Calculated properties

At the rev-vdW-DF2 level, potassium triiodide in C2/m shows a total magnetic moment per formula unit of 0.00 Bohr magnetons.
According to r2SCAN, B4 magnesium sulphide has a total spin moment per formula unit of 0.00 μB.
According to LDA, LaPt6B4 in P6/mmm has a net moment per formula unit of 0.00 μB.
At the r2SCAN level, Rb3EuV2O8 in P-3m1 shows a total spin moment of 6.00 μB/formula unit.
According to r2SCAN, TiNbMo in P3m1 has a magnetic moment of 0.00 μB per formula unit.
According to r2SCAN, SrPdGe3 in I4mm has a net moment per formula unit of 0.00 μB.
At the r2SCAN level, BaAl5 in P6/mmm shows a magnetic moment per formula unit of 0.00 μB.
At the r²SCAN+rVV10 level, Mo3PN4 in Pnma shows a total spin moment of 0.00 μB/formula unit.